DFT results

r2SCAN predicts that Ir6CuBeGa4 (P4mm, #99) has a formation energy of -0.41 eV/atom. LDA gives Lu3O4I (P4/mmm, #123) a conduction-band effective mass of 0.82 m_e. r²SCAN+rVV10 predicts that a neutral missing oxygen atom (next to 1 V) in VRuMo2O10 (P4, #75) (cell size N_atoms = 28) has a near-Fermi-level density of states (DOS, window half-width ≈ 0.4 eV) of 0.170 states/eV per atom and a maximum site-projected spin moment of 1.454 Bohr magnetons. LAK gives infinite-layer LaNiO2 a formation energy of -2.49 eV/atom. SevenNet-l3i5+D3(BJ) (machine-learned potential) predicts that K3RbBeSb2 (R3m) has a wavenumber of the lowest-lying optical phonon at the Brillouin zone centre (negative if imaginary) of 23.66 cm-1. PBEsol+D3 gives CdHg2ZnTe4 (P-4m2, #115) (+2% isotropic strain within the (110) plane) a strain energy Es of 3.130 meV/atom and a mean in-plane stress (negative in compression) of 0.786 GPa. r²SCAN with HSE06 band edges predicts that a fluorine substitutional on selenium in CuMg2AlSe4 (I-42m, #121) (under the most favorable growth conditions for the defect) has a defect formation energy of the +1 charge state for EF at the valence band edge of 0.54 eV and a defect formation energy of the -1 charge state for EF at the valence band edge of 4.76 eV. r2SCAN gives Fr3La(PO4)2 (P-3m1, #164) a formation energy relative to the convex hull of 0.0 meV/atom, a volumetric mass density of 6.05 g cm⁻³ and a ΔEf with SOC of -2.722 eV/atom. r2SCAN gives amorphous Si62Al32Sr6 oxide (remark: a learned potential made the glass) a total dielectric constant (electronic + ionic) of 5.307. r²SCAN with HSE06 band edges predicts that ErAu on Ge(001) (remark: this method failed its lab check; 4f levels left out) has an electron Schottky barrier of 0.41 eV and a hole Schottky barrier of 0.24 eV. HSE06 + SOC gives hole carriers in α-titanium nitride bromide (Pmmn, #59) a thermopower at 900 K for a doping level of 1e+18 cm⁻³ of 597 μV K⁻¹, a thermopower at 900 K for a doping level of 1e+19 cm⁻³ of 399 μV K⁻¹, a thermopower at 900 K for a doping level of 1e+20 cm⁻³ of 208 μV K⁻¹ and a thermopower at 900 K for a doping level of 1e+21 cm⁻³ of 76 μV K⁻¹. r2SCAN predicts that beta-gallium oxide has a specific heat capacity at 300 K of 0.492 J/g·K. In experiments on BaBi4Ti4O15 (bismuth layer structure), the density is 7.473 g/cm³ (theoretical (X-ray) density). r2SCAN gives tetragonal barium bismuth titanate a formation energy relative to the convex hull of 54 meV/atom, an atomization energy per atom of 5.49 eV/atom, a volumetric mass density of 7.74 g cm⁻³ and a ΔEf with SOC of -2.385 eV/atom. PBEsol gives Sc2CuAgSe4 (Cm, #8) (under 6 GPa pressure) a wavenumber of the lowest-lying optical phonon at the Brillouin zone centre (negative if imaginary) of 67.35 cm-1. r²SCAN + SOC gives Ag2HgSnTe3S (Cm, #8) (remark: The undoped crystal's own electrons and holes change the coefficient by 10 μV/K or more up to 10¹⁸ per cm³ at 300 K, up to 10¹⁹ at 600 K and up to 10²⁰ at 900 K, and the second set's often at heavier doping and lower temperature too. Those values, of which some even have their sign reversed, hang on the gap, and on giving electrons and holes the same relaxation time. r2SCAN usually makes a gap too narrow. HSE06 gives these bands a gap of 0.43 eV) a ni(300 K) of 2e+17 per cm³, a ni(600 K) of 3.4e+18 per cm³ and a ni(900 K) of 1.4e+19 per cm³. r²SCAN + SOC gives Rb2MnSc2Se6 (C2/m) a spin-only saturation magnetization μ₀M_s of 0.11 T. In the lab, unstrained TiO2 (tetragonal) shows a density of 4.25 g/cm³ (theoretical (fully dense)). PBEsol gives titanium dioxide (Pna2_1, #33) (uniaxial [010] strain of +1%) a unit cell dimension a of 5.867 Å, a cell parameter along the b axis of 8.417 Å, a c-axis length of 5.867 Å, a volumetric mass density of 1.831 g cm⁻³, a mean nearest-neighbour (NN) spacing of 1.805 Å and a d_min(O–first shell) of 1.805 Å. r²SCAN+rVV10 gives PtSe4 (P2_1/c, #14) (calculated at 300 K) a median mean free path (MFP) of heat-conducting phonons of 59 nm, a median speed of heat-carrying phonons of 2.0 km/s and a τ_median of heat-conducting phonons of 24 ps. PET-OMat (a learned potential that was trained on PBE), at its own relaxed structure and not DFT's gives NbPt3 (P2_1/m, #11) a formation energy of -0.66 eV/atom. r²SCAN+U predicts that KMoP2O7 (P21/c) has a K-site Vzz of -1.41 ×10²¹ V/m², a η of the EFG at K of 0.47, an unsigned quadrupole coupling constant (QCC) of K of 2.05 MHz, a highest ν_NQR(K) of 1.06 MHz, a Mo-site Vzz of -1.45 ×10²¹ V/m² and a η of the EFG at Mo of 1. r²SCAN and HSE06 predicts that BaCu(PO4)F (P212121) has a strongest IR peak position of 1024 cm-1, an IR intensity of the most intense mode of 792 km/mol, a total infrared absorption intensity of 4690 km/mol and a max. polar LO freq. of 1143 cm-1. r2SCAN gives Ba2Pd(AsO4)2 (C2/m, #12) a volume per atom of 17.6 Å3/atom. r²SCAN+rVV10 with HSE06 band edges gives C2/c Y2MoO6(100) on P63mc GaN(11-20) a hole barrier from the film into the substrate of -0.85 eV and an electron barrier from the substrate into the film of -0.72 eV. r²SCAN+U gives Ni2PtUO8 (Cmmm, #65) a volume per atom of 11.3 Å3/atom. r2SCAN predicts that La2Pd4In5 (Fmmm, #69) has a ρλ figure of merit along the worst transport axis of 36.2 ×10⁻¹⁶ Ω m². r2SCAN predicts that PtSn3S8 (R-3m) has a volume per atom of 23.0 Å3/atom. r²SCAN+rVV10 with HSE06 band edges predicts that a missing tellurium atom in Sb2TeS2 (R3m, #160) (under the most favorable growth conditions for the defect) (remark: further charges may be stable) has a midgap formation energy of 0.42 eV. r2SCAN predicts that CsAgLi2Sn2S4 (Cm, #8) (remark: without LO-TO splitting) has a highest phonon wavenumber at q = 0 (without LO–TO splitting) of 482 cm-1. r2SCAN gives PdCu3Be4 (I4/mmm, #139) a width of the hyperbolic energy window of 0.00 eV, a chroma C* of 16, a perceptual lightness L* of 96, an a* (redness/greenness) of -3, a b* value of 15 and a minimum plasma energy over polarizations of 8.44 eV. r2SCAN predicts that CsNa5Au2 (Immm) has a volume per atom of 33.1 Å3/atom. r²SCAN+rVV10 gives Mn3Sb4(N2H4)2(OH)2S8 (P-1, #2) a constant-volume specific heat capacity at 298 K of 0.500 J/g·K. r²SCAN+rVV10 gives HgIn2NpBr6 (R3, #146) a formation energy relative to the convex hull of 161 meV/atom, an atomization energy per atom of 3.03 eV/atom, a volumetric mass density of 4.90 g cm⁻³ and a ΔEf with SOC of -1.031 eV/atom.